Calculated properties

[PBEsol] MnFe6Pd [Pmm2] (remark: another spin order may be lower): total magnetic moment per formula unit = 16.62 μB
[PBEsol] orthorhombic Al4CuCoIr2 [C222] (remark: another spin order may be lower): total magnetic moment per formula unit = 1.17 μB
[r2SCAN+rVV10] DyAl2PBr6 [P2/c] (remark: 4f moments left out): total magnetic moment per formula unit = 0.00 μB
[PBEsol] trigonal WGa3Be2La3O14 [P321]: total magnetic moment per formula unit = 0.00 μB
[r2SCANh] monoclinic Co2Na7O6 [C2/c] (remark: in its own antiferromagnetic order): total magnetic moment per formula unit = 0.00 μB
[LAK] Na2FeBr4 [Cmmm] (remark: other calculations of this phase find no net moment): total magnetic moment per formula unit = 4.00 μB
[r2SCAN] Zr5Ir3N [P63/mcm]: total magnetic moment per formula unit = 0.00 μB
[r2SCAN+rVV10] monoclinic Eu8Cl15F [Pm]: total magnetic moment per formula unit = 56.00 μB
[r2SCAN+U] monoclinic Cr3O2F5 [C2/c]: total magnetic moment per formula unit = 0.00 μB
[r2SCAN+rVV10] HgBeTe2 [I-42d]: total magnetic moment per formula unit = 0.00 μB
[r2SCAN+rVV10] rhombohedral CuBiS2 [R-3m]: total magnetic moment per formula unit = 0.00 μB
[r2SCAN] KGeAs [P63mc]: total magnetic moment per formula unit = 0.00 μB
[r2SCAN] monoclinic Ga2Si2O7 [C2/c]: total magnetic moment per formula unit = 0.00 μB
[r2SCAN+rVV10] RbK3Br4 [Pm-3m]: total magnetic moment per formula unit = 0.00 μB
[HSE06] monoclinic ZnMnBr4 [P2/m] (remark: another spin order may be lower): total magnetic moment per formula unit = 5.00 μB
[HSEsol] tetragonal TaTiO4 [I41md] (remark: other calculations of this phase find no net moment): total magnetic moment per formula unit = 1.00 μB